Simulation summary

- vanadium iron sulfide V₄FeS₈ (F4̄3m, no. 216): DFT (r2SCAN) unit cell volume (Z = 4) 927.8 Å³, volume per atom 17.84 Å³
- calcium copper silicide CaCu₂Si₂ (I4/mmm, no. 139): PET-MAD-S 1.6 (machine-learned potential) conventional cell volume (10 atoms) 160.1 Å³
- Lu₂YSiC (Cmcm, no. 63): DFT-PBEsol unit cell volume 395.4 Å³, number of formula units Z 4
- EuMg2Sb2 (P-3m1): DFT (LDA) unit-cell volume (5 atoms) 136.4 Å³